Simulation summary

| formula | symmetry | system | method | remark | result |
|---|---|---|---|---|---|
| B6 Ba2 O12 Sr1 | No. 167 | T/K = 300 | r2SCAN | - | 100 × F_cubic/F_harmonic at classical thermal displacements 13 |
| As3 Co2 Mn3 Ru1 | No. 38 | - | r2SCAN | - | occupation n_3d per Mn atom 5.6; band center ε_3d − EF of occupied Mn states -3.28 eV; occupation n_3d per Co atom 8.0; band center ε_3d − EF of occupied Co states -2.02 eV; occupation n_4d per Ru atom 7.5; band center ε_4d − EF of occupied Ru states -2.78 eV |
| Bi1 F4 In1 | No. 15 | - | PET-MAD-S 1.6 (machine-learned potential) | - | lowest optical phonon frequency at Γ (imaginary shown as negative) -80.14 1/cm |
| NbRhSn half-Heusler | - | electrons as charge carriers | r2SCAN + spin-orbit coupling | The undoped crystal's own electrons and holes change the coefficient by 10 μV/K or more up to 10¹⁸ per cm³ at 900 K, and the second set's often at heavier doping and lower temperature too. Those values hang on the gap, and on giving electrons and holes the same relaxation time. HSE06 gives these bands a gap of 1.28 eV | maximum S²σ/τ at 300 K 8.0 ×10¹⁰ W/(m K² s); maximum S²σ/τ at 600 K 22 ×10¹⁰ W/(m K² s); maximum S²σ/τ at 900 K 39 ×10¹⁰ W/(m K² s) |
| Co1 Cu1 Ga1 Zn1 | No. 99 | - | r2SCAN | - | Co 3d partial density of states at the Fermi level per eV per Co atom 0.67; Cu 3d partial density of states at the Fermi level per eV per Cu atom 0.083; Zn 3d partial density of states at the Fermi level per eV per Zn atom 0.013; Ga 4s partial density of states at the Fermi level per eV per Ga atom 0.054; Ga 4p partial density of states at the Fermi level per eV per Ga atom 0.22 |
| Au1 Ga8 | No. 139 | - | r2SCAN | - | calculated band gap Eg 0.00 eV |
| Sr2PdSn2 | C2/m | - | r2SCAN | - | single-crystal elastic constant C44 30.5 GPa; single-crystal elastic constant C55 24.7 GPa; single-crystal elastic constant C66 21.7 GPa; single-crystal elastic constant C15 -6.2 GPa; single-crystal elastic constant C25 8.2 GPa; single-crystal elastic constant C35 -3.4 GPa |
| Ba3Ga10GeO20 | C2/m | - | r2SCAN | - | electron DOS mass mde 0.33 m₀; effective conduction band density of states (300 K) 4.8e+18 cm⁻³; splitting between the lowest and second-lowest conduction bands 2.01 eV; mh* 5.1 m₀; hole density-of-states effective mass 7.7 m₀; 300 K effective density of valence-band states NV 5.4e+20 cm⁻³ |
| La1 Ni1 Pd1 Sb2 | No. 129 | - | r2SCAN | - | interband part of Im ε(ω) at a photon energy of 3 eV 12; interband part of Im ε(ω) at a photon energy of 5 eV 8.0 |
| Ge3Si2 | R-3m | +4.5% biaxial strain in the (0001) plane, other dimensions held | PBEsol | - | lowest optical phonon frequency at Γ (imaginary shown as negative) 51.33 1/cm |
| Cu1 Pd5 Sn2 | No. 55 | - | PBEsol | - | magnetization M 0.00 Bohr magnetons per atom |
| Ca1 Ni2 O5 | No. 59 | (001) slab, outermost layer 2 O, subsurface Ca and O | r2SCAN | - | Δz of surface O (positive away from the slab center) 0.05 Å |
| Au1 Ba1 La1 Se2 Te1 | No. 63 | V(Te) defect | DD-RSH-CAM | further charges may be stable | (+2/0) thermodynamic transition level above the valence band edge 0.49 eV; (+2/0) thermodynamic transition level below the conduction band edge 1.44 eV |
| Bi2 Se3 | No. 167 | (0001) slab, 9.7 Å thick film | r2SCAN | - | surface energy per unit area 0.30 J/m2 |
| Au2 Ga2 Hf1 Sc1 | No. 187 | - | r2SCAN | metallic, and in good metals electrons carry most of the heat | Pugh's ductility index (B/G) 2.19; longitudinal speed of sound 4.20 km s⁻¹; transverse acoustic velocity 2.24 km s⁻¹; Debye velocity 2.50 km s⁻¹; T_Debye 283 K; κL,min 0.70 W m-1 K-1 |
| rutile VO₂ | No. 136 | -0.75% (110) biaxial strain | r2SCAN | - | relative change in the (110) interplanar spacing 0.280 % |
| Au1 Cl1 I2 Rb4 | No. 10 | keeping the Cs₄AuI₂Cl lattice | PBEsol | - | lowest optical phonon frequency at Γ (imaginary shown as negative) 24.99 1/cm; direction-averaged optical dielectric constant 2.764; directionally averaged long-wavelength refractive index 1.663 |
| Ga4 Mn1 O8 | No. 12 | - | r2SCAN+U | - | closest Ga–O contact distance 1.82 Å; closest Mn–O contact distance 1.86 Å |
| Ge7Si25 | P1 | (010) surface, ending in Ge2Si6 over GeSi7 and, on the other side, ending in Ge2Si6 over Ge2Si6 and GeSi7 | r2SCAN | - | average surface energy of the two slab faces 1.54 J/m2; half the trace of the mean surface stress tensor (tensile positive) 0.2 N/m |
| Ba2 Fe6 O11 | No. 58 | - | r2SCAN+U | - | first-order pressure coefficient of the electronic gap -7.1 meV/GPa; calculated volume deformation potential of the band gap aV 0.70 eV; calculated direct band gap deformation potential ∂Eg,dir/∂ln V 0.84 eV; volume scaling exponent of the magnetic moment 0.09; bulk modulus 97.7 GPa |
| Ga1 Li2 Se4 Tl1 | No. 82 | - | r2SCAN+rVV10 | - | single-crystal elastic constant C11 48.0 GPa; single-crystal elastic constant C12 27.2 GPa; single-crystal elastic constant C13 32.4 GPa; single-crystal elastic constant C33 52.1 GPa; single-crystal elastic constant C44 23.4 GPa; single-crystal elastic constant C66 19.1 GPa |
| Ag2HgGeS4 | I-42m | - | r2SCAN | - | cell volume per atom 23.1 Å³/atom |
| Be1 In1 La3 S7 | No. 173 | - | r2SCAN | - | electron effective mass in the ab plane 8.4 m₀; effective electron mass in the c direction 2.0 m₀ |
| N2 S2 Sn1 | No. 12 | - | r2SCAN+rVV10 | - | avg. on-site spring constant k of Sn 199 N/m; avg. on-site spring constant k of N 798 N/m; avg. on-site spring constant k of S 126 N/m |